{"formula": "AlFe₃O₆", "sg": "No. 146", "xc": "SevenNet-l3i5 (machine-learned potential)", "softest optical mode frequency at q = 0 (negative if unstable) [cm⁻¹]": 169.2}
{"formula": "AlB2-type titanium diboride", "sg": "No. 191", "case": "+2.4% uniaxial strain along [1-100], other dimensions held", "xc": "GGA-PBEsol", "softest optical mode frequency at q = 0 (negative if unstable) [cm⁻¹]": 497.8, "total EPC strength λ": 0.109, "mean free path of electrons at 300 K [nm]": 40.59}
{"formula": "AlAsIn₄P₄", "sg": "No. 160", "xc": "GGA-PBEsol", "softest optical mode frequency at q = 0 (negative if unstable) [cm⁻¹]": 35.38}
{"formula": "CdSeSnTe", "sg": "No. 156", "xc": "PET-OMAD-S (machine-learned potential)", "softest optical mode frequency at q = 0 (negative if unstable) [cm⁻¹]": 43.20}
{"formula": "dicopper oxide", "sg": "No. 224", "case": "+1.5% uniaxial strain along [001]", "xc": "rigid-ion Morse (force field)", "softest optical mode frequency at q = 0 (negative if unstable) [cm⁻¹]": -36.90}
{"formula": "Mg2SnSSe2", "sg": "I4mm", "xc": "GGA-PBEsol", "softest optical mode frequency at q = 0 (negative if unstable) [cm⁻¹]": -32.97}
{"formula": "Ni₂TiZr", "sg": "No. 225", "case": "on the lattice of TiNi2Al", "xc": "GGA-PBEsol", "softest optical mode frequency at q = 0 (negative if unstable) [cm⁻¹]": 125.9}
{"formula": "tetragonal BaO2", "sg": "I4/mmm", "xc": "GGA-PBEsol", "softest optical mode frequency at q = 0 (negative if unstable) [cm⁻¹]": 163.6}